First-principles data

Within DFT (PBEsol), trigonal caesium tellurite (Cs2TeO3) in P321 is found to have a ΔHf of -1.55 eV/atom.
Within rVV10, monoclinic Au4H4Se3S in Cm is found to have an electron effective mass m* of 0.33 m0.
triclinic Ba3OsO6 (barium osmium oxide) in P-1 was studied in DFT (r2SCAN), where its average Ba Bader charge equals 1.57 e, its average Os Bader charge equals 2.56 e and its average O Bader charge equals -1.21 e.
Sr2NiFeO6 in Fm-3m was studied in DFT (r2SCAN), where its mean local plus induced spin moment per Fe atom equals 4.56 μ_B.
Within DFT (r2SCAN), Co2PtNi in I4/mmm (-1% biaxial strain in the (100) plane) is found to have a wavenumber of the lowest-lying optical phonon at the Brillouin zone centre (negative if imaginary) of 143.1 cm^-1.
Within HSE06 + SOC, conduction-band electrons in rhombohedral AgZnF3 (silver zinc fluoride) in R-3c is found to have a Seebeck coefficient at 900 K and a carrier concentration of 1e+18 cm⁻³ of -531 μV/K, a Seebeck coefficient at 900 K and a carrier concentration of 1e+19 cm⁻³ of -335 μV/K and a Seebeck coefficient at 900 K and a carrier concentration of 1e+20 cm⁻³ of -153 μV/K.
Within r²SCAN+U, monoclinic Mn2V4O9 (manganese vanadium oxide) in C2/c is found to have a μ_0M_s of 1.20 T and a DOS spin polarization at EF of 100 %.
a TaN(11-20) (P-62m)/TaC(100) (Fm-3m) junction was studied in r²SCAN+rVV10, where its shortest interfacial contact distance equals 2.18 Å.